Simulation summary

Li4P2S6 (space group P-3m1), interstitial H, in the growth that favours it most by r²SCAN with HSE06 band edges (remark: further charges may be stable) -> formation energy with Fermi level in mid gap 1.64 eV
SrCuAs (space group P6₃/mmc, hexagonal), Cu_Sr defect, in the growth that favours it most by r²SCAN with HSE06 band edges -> formation energy with Fermi level in mid gap 0.85 eV
ordered Mg₀.₅Zn₀.₅O (space group R3̄m, rhombohedral), Znᵢ defect, in the growth that favours it most by r²SCAN with HSE06 band edges (remark: further charges may be stable) -> formation energy with Fermi level in mid gap 3.26 eV
Ba₂MgMoO₆ (space group Fm3̄m, cubic), Mo_Mg defect, in the growth that favours it most by r²SCAN with HSE06 band edges (remark: further charges may be stable) -> formation energy with Fermi level in mid gap -5.51 eV
Ca₁₁Al₁₄O₃₂ (space group C2, monoclinic), N_O defect, site 4c at 0.15 0.55 0.44, in the growth that favours it most by r²SCAN with HSE06 band edges -> formation energy with Fermi level in mid gap 2.52 eV
Sr₃AlAs₃ (space group Cmce, orthorhombic), Vac_As defect, site 16g at 0.16 0.2 0.62, in the growth that favours it most by r²SCAN+rVV10 with HSE06 band edges (remark: further charges may be stable) -> formation energy with Fermi level in mid gap 1.11 eV
ZnBe2S3 (space group Fdd2), Be vacancy, site 8a at 0 0 0.5, in the growth that favours it most by r²SCAN with HSE06 band edges (remark: further charges may be stable) -> formation energy with Fermi level in mid gap 0.80 eV
4H-SiC, Wᵢ defect, in the growth that favours it most by r²SCAN with HSE06 band edges -> formation energy with Fermi level in mid gap 10.02 eV
K₂LiInAs₂ (space group Cmce, orthorhombic), Li_In defect, in the growth that favours it most by r²SCAN+rVV10 with HSE06 band edges (remark: further charges may be stable) -> formation energy with Fermi level in mid gap 0.35 eV
zinc-blende GaAs (space group F-43m), Sn on Ga's site, in the growth that favours it most by r²SCAN with HSE06 band edges (remark: further charges may be stable) -> formation energy with Fermi level in mid gap 0.29 eV
Cu₂MgSiSeS₃ (space group Cm, monoclinic), Vac_Mg defect, in the growth that favours it most by r²SCAN with HSE06 band edges -> formation energy with Fermi level in mid gap 0.40 eV
ZnAlON (space group Pmc21), In on Zn's site, in equilibrium with the phases into which the crystal would decompose by r²SCAN with HSE06 band edges -> formation energy with Fermi level in mid gap 0.46 eV
ordered Ga₀.₂₅Al₀.₇₅Sb (space group P4̄3m, cubic), Vac_Ga defect, in the growth that favours it most by r²SCAN+rVV10 with HSE06 band edges (remark: further charges may be stable) -> formation energy with Fermi level in mid gap 2.45 eV
low-temperature Ru₂Ge₃, Sb_Ge defect, site 8d at 0.07 0.22 0.96, in the growth that favours it most by r²SCAN with HSE06 band edges -> formation energy with Fermi level in mid gap 0.73 eV
wurtzite ZnS (space group P63mc), interstitial S, in the growth that favours it most by r²SCAN with HSE06 band edges -> formation energy with Fermi level in mid gap 2.24 eV
CdGa₄Sb₄Se (space group R3m, rhombohedral), Sb_Se defect, in the growth that favours it most by r²SCAN+rVV10 with HSE06 band edges -> formation energy with Fermi level in mid gap 0.28 eV
Mg₅ZnO₆ (space group C2/m, monoclinic), N_O defect, site 4i at 0.25 0 0.75, in the growth that favours it most by r²SCAN with HSE06 band edges -> formation energy with Fermi level in mid gap 2.79 eV
Ga2Te5 (space group Cmc21), F on Te's site, site 4a at 0 0.14 0.57, in the growth that favours it most by r²SCAN+rVV10 with HSE06 band edges -> formation energy with Fermi level in mid gap 1.15 eV
AgHg₂GaS₄ (space group I4̄2m, tetragonal), Vac_Hg defect, in the growth that favours it most by r²SCAN with HSE06 band edges (remark: further charges may be stable) -> formation energy with Fermi level in mid gap 1.51 eV
1T-ZrS₂, Liᵢ defect, in the growth that favours it most by r²SCAN+rVV10 with HSE06 band edges -> formation energy with Fermi level in mid gap -0.63 eV
BaLa₂ZnO₅ (space group I4/mcm, tetragonal), N_O defect, site 16l at 0.15 0.65 0.37, in the growth that favours it most by r²SCAN with HSE06 band edges (remark: further charges may be stable) -> formation energy with Fermi level in mid gap 1.97 eV
HfSnSi₂O₇ (space group C2, monoclinic), In_Sn defect, in the growth that favours it most by r²SCAN with HSE06 band edges -> formation energy with Fermi level in mid gap 0.37 eV
ordered Ga₀.₅Al₀.₅Sb (space group P4̄m2, tetragonal), Hᵢ defect, in the growth that favours it most by r²SCAN+rVV10 with HSE06 band edges -> formation energy with Fermi level in mid gap 1.79 eV
BaCuScTe₂Se (space group Cmcm, orthorhombic), N_Se defect, in the growth that favours it most by r²SCAN+rVV10 with HSE06 band edges -> formation energy with Fermi level in mid gap 1.99 eV